Computed values

crystal	space group	functional	result
tetragonal Ba1 Hf1 Mg1 O6 Zr1	I-4, no. 82	MACE-MPA-0 (machine-learned potential)	unit-cell volume (Z = 2) 272.6 Å³
chalcopyrite AgGaS2	I-42d	PET-OMat-S (machine-learned potential)	unit cell volume 353.7 Å³; number of formula units Z 4
AlB2-type vanadium diboride	-	DFT-r2SCAN	unit-cell volume (Z = 1) 23.26 Å³
monoclinic Mg2 S1 Se8 Te1 Zn8	C2, no. 5	DFT-HSE06	unit-cell volume 956.7 Å³; number of formula units Z 2
tetragonal Au4 Ce1 Zn2	I4/mmm, no. 139	DFT-r2SCAN	cell volume V 262.1 Å³; number of formula units Z 2; volume per atom 18.72 Å³
trigonal C1 Hf1 N2 Nb2	P-3m1, no. 164	DFT-PBE	conventional cell volume 68.21 Å³; number of formula units Z 1
cubic cesium tellurium iodide	Fm-3m, no. 225	optB88-vdW	cell volume V (36 atoms) 1657 Å³; volume per atom 46.02 Å³
Fe2Ni	Cmmm	SevenNet-l3i5 (machine-learned potential)	unit cell volume 138.9 Å³; number of formula units Z 4
trigonal As2 Ca1 Zn2	P-3m1, no. 164	DFT-PBE	volume of the unit cell (Z = 1) 107.2 Å³
orthorhombic Ga1 La1 Si1	Pmmm, no. 47	HSE12+SOC	volume of the unit cell 133.6 Å³; number of atoms in the cell 6
Y4CSb2	Fmmm	DFT-PBEsol	volume of the unit cell 694.9 Å³; number of atoms in the cell 28
monoclinic As1 Bi1 In3 P1	C2, no. 5	SevenNet-0 (machine-learned potential)	cell volume (12 atoms) 379.9 Å³; volume per atom 31.66 Å³